Simulation summary

Co₄Ni₄Pt₅ (#87) by r²SCAN -> unscreened plasma frequency 4.27 eV, square root of the mean-square Fermi velocity 3.80 ×10⁵ m/s, resistivity–mean free path product (ρλ) 14.1 ×10⁻¹⁶ Ω m², lowest Drude plasma frequency 4.24 eV, ħω_p (max) 4.34 eV, ρλ product along the best axis 12.3 ×10⁻¹⁶ Ω m²
Ba₃ZnIrO₆ (#15), T = 300 K by r²SCAN -> cutoff frequency for 50% of the phonon heat transport 43 cm-1, cutoff frequency for 90% of the phonon heat transport 121 cm-1
SnVO₄ (#65) by r2SCAN+U -> isochoric specific heat capacity (298 K) 0.469 J g⁻¹ K⁻¹
Y₃Pd₂Cu (#11) by r²SCAN -> resistivity–mean free path product along the worst axis 27.0 ×10⁻¹⁶ Ω m²
CaZn2PBr3 (Pm) by PET-OMAD-S+D3(BJ) (machine-learned potential) -> volume 25.0 Å^3/atom
glassy Hf-Zr-La-O-N (cation ratio Hf:Zr:La = 39:36:25, N/(N+O) = 0.06) by r2SCAN+rVV10 (remark: a learned potential made the glass) -> dielectric constant (electronic part) 4.55, ε(0) 24.0
NiRu2Ir9 (P4/mmm) by r²SCAN -> magnetic moment at the Ni site 0.45 μB, magnetic moment at the Ru site -0.06 μB
SrRuSbO₆ (#149), T = 600 K by r²SCAN -> cutoff frequency for 50% of the phonon heat transport 72 cm-1, cutoff frequency for 90% of the phonon heat transport 197 cm-1
AuInTe2 (I-42m) by r2SCAN+rVV10 -> Au-projected ⟨ω_ph⟩ 74 cm-1, In-projected ⟨ω_ph⟩ 108 cm-1, Te-projected ⟨ω_ph⟩ 110 cm-1
Ga₃NPAs (#156), V_As⁰ center (site 1 of 2), calculated in a cell of 36 atoms by r²SCAN (remark: doubtful: the moment doesn't fit the electron count, so bands are partly filled on this k-mesh) -> total spin magnetic moment of the cell 1.111 μB, largest atomic spin magnetic moment 0.185 μB
Ia3̄ La₂O₃(110) deposited on Cmc2₁ ZrGeTe₄(010) by r2SCAN+rVV10 with HSE06 band edges -> E_v(La₂O₃) - E_v(ZrGeTe₄) -2.03 eV, E_c(La₂O₃) - E_c(ZrGeTe₄) 2.24 eV
La₅AuIn₂ (#55) by r²SCAN -> DOS(E_F) 1.09 per eV per atom
InSbO₄ (#14) by HSE -> calculated E_gap 2.94 eV
In2AlP2N (Cm) by LDA (remark: doubtful: it includes the strain energy of another functional's geometry) -> ΔH_f -0.42 eV per atom
TmS (#225) by r²SCAN -> bulk elastic modulus 112 GPa
Ca₂Ni₂Zn₁₅ (#166) by r²SCAN -> average Bader volume per Ca atom 13.8 Å3, average Bader volume per Ni atom 14.6 Å3, average Bader volume per Zn atom 15.6 Å3